Calculated properties

La3LuO6 in Cm was studied in r²SCAN, where its volume of the unit cell equals 310.5 Å³, its number of formula units Z equals 2 and its volume per atom equals 15.53 Å³.
Within GGA-PBEsol, MnAs in #62 is found to have a unit-cell volume (Z = 4) of 109.0 Å³.
HgB2SnO6 in R-3 was studied in DFT-LDA, where its conventional cell volume (hexagonal axes) equals 322.4 Å³ and its number of atoms in the cell equals 30.
Within PET-MAD-S 1.6 (machine-learned potential), Sn2Ge2RuP4 in #1 is found to have a unit-cell volume (Z = 1) of 181.3 Å³.
B2 TiAu in #221 was studied in r²SCAN, where its unit cell volume equals 34.60 Å³ and its number of formula units Z equals 1.
alpha-quartz GeO2 in #152 was studied in GGA-PBE, where its volume of the conventional unit cell equals 129.3 Å³ and its number of atoms in the cell equals 9.
YbLu3AlSiO9 in #14 was studied in r²SCAN, where its cell volume equals 777.6 Å³ and its number of formula units Z equals 4.
Within r2SCAN+rVV10, BaSiN2 in #64 is found to have a cell volume V (32 atoms) of 481.9 Å³ and a volume per atom of 15.06 Å³.
MgZnO2 in #187 was studied in MACE-MPA-0+D3(BJ) (machine-learned potential), where its volume of the unit cell equals 45.10 Å³, its number of formula units Z equals 1 and its volume per atom equals 11.27 Å³.
MgInAlO4 in R3m was studied in MACE-MPA-0+D3(BJ) (machine-learned potential), where its unit cell volume (hexagonal axes, 21 atoms) equals 237.5 Å³ and its volume per atom equals 11.31 Å³.
ReTeS in #216 was studied in r2SCAN+rVV10, where its volume of the conventional unit cell equals 1024 Å³, its number of atoms in the cell equals 48 and its volume per atom equals 21.33 Å³.
C18H10Cl2N2O in #2 was studied in r2SCAN+rVV10, where its unit-cell volume (Z = 2) equals 744.5 Å³.
WSTe in #160 was studied in PET-MAD-S 1.6+D3(BJ) (machine-learned potential), where its conventional cell volume (hexagonal axes) equals 190.1 Å³ and its number of atoms in the cell equals 9.
Within GGA-PBEsol, Cs2B2ZrO6 in #166 (remark: doubtful: it relaxed to a cell whose proportions differ from the given one's by over 8%) is found to have a unit-cell volume (hexagonal axes, Z = 3) of 512.9 Å³ and a volume per atom of 15.54 Å³.
Within r²SCAN, RbNaGa2As2 in #187 is found to have a unit cell volume (6 atoms) of 146.6 Å³.
Within GGA-PBEsol, BaY2NiO5 in Immm (remark: not the ground state; doubtful) is found to have a cell volume V of 238.3 Å³, a number of formula units Z of 2 and a volume per atom of 13.24 Å³.
Within optPBE-vdW, Sn2PtS3Se3 in #156 is found to have a unit cell volume of 218.7 Å³, a number of formula units Z of 1 and a volume per atom of 24.31 Å³.
CaCd2As2 in #164 was studied in GGA-PBE, where its conventional cell volume equals 124.3 Å³ and its number of formula units Z equals 1.
Within r²SCAN, AgP8I in #11 is found to have a cell volume (Z = 6) of 1457 Å³.
PbMgS2 in #160 was studied in MACE-MPA-0 (machine-learned potential), where its unit-cell volume (hexagonal axes) equals 348.9 Å³, its number of formula units Z equals 3 and its volume per atom equals 29.08 Å³.
BaZnTe2O7 in #40 was studied in MACE-MPA-0 (machine-learned potential), where its unit-cell volume (44 atoms) equals 660.6 Å³ and its volume per atom equals 15.01 Å³.
Al3B5N8 in P3m1 was studied in r2SCAN+D3(BJ), where its volume of the conventional unit cell equals 161.8 Å³ and its number of formula units Z equals 1.
Li2Sn2Se3 in #166 was studied in r2SCAN+rVV10, where its volume of the unit cell (hexagonal axes, Z = 3) equals 491.0 Å³.
Na2Mg2PAs in #99 was studied in GGA-PBEsol, where its cell volume V equals 131.6 Å³, its number of formula units Z equals 1 and its volume per atom equals 21.94 Å³.